Task: estimate the DFT (r2SCAN) result for hexagonal rubidium trifluorozincate.
Answer: rms displacement along one axis at 0 K (Rb) 0.048 Å, rms displacement along one axis at 0 K (Zn) 0.041 Å and rms displacement along one axis at 0 K (F) 0.067 Å